Computed values

compound, space group, theory, remark, result
Ni2SiP3, P21, r²SCAN, -, total magnetic moment 0.00 μB per formula unit
CoFe, Pm-3m, LDA (VWN), -, total spin moment 4.36 μB/formula unit
Fe5Al4Si, P4/mmm, vdW-DF-cx, -, magnetic moment per formula unit 2.47 μB
Na2ReI6, P-31m, LDA, not the ground state, magnetic moment 3.00 μB/formula unit